DFT results

[r2SCAN+U] CaTi5O11 in Pnma, No. 62: cell volume = 810.6 Å³, number of atoms in the cell = 68, volume per atom = 11.92 Å³
[SevenNet-0 (machine-learned potential)] Mo3Rh in Pm-3n: cell volume V = 124.1 Å³, number of formula units Z = 2
[DFT-PBEsol] Li2PbGeS3Se in Cm: conventional cell volume (Z = 2) = 335.8 Å³
[DFT-r2SCAN] CoAu2O2 in P-3m1, No. 164: volume of the conventional unit cell = 61.50 Å³, number of formula units Z = 1
[rigid-ion Morse (force field)] Mg2Zn3O5 in I-4m2, No. 119: volume of the unit cell = 236.8 Å³, number of formula units Z = 2
[DFT-PBEsol] TiGeSiO6 in P2, No. 3: unit cell volume = 150.3 Å³, number of atoms in the cell = 9
[DFT-HSE06] RuP4 in C2221: volume of the conventional unit cell = 305.5 Å³, number of atoms in the cell = 20
[DFT-PBEsol] Zr3NbSi2C2 in P3m1, No. 156: conventional cell volume = 121.5 Å³, number of atoms in the cell = 8
[DFT-r2SCAN] MoMnP in Pnma, No. 62: unit cell volume (12 atoms) = 152.5 Å³
[r2SCAN+U+rVV10] MnAlBr5 in C2/c, No. 15: cell volume (28 atoms) = 871.6 Å³
[DFT-PBE] Dy2CdFe2Sn3 in Cmcm, No. 63: unit-cell volume = 712.6 Å³, number of atoms in the cell = 32
[r2SCANh] Ba3V2O8 in R-3m: cell volume V (hexagonal axes) = 616.2 Å³, number of atoms in the cell = 39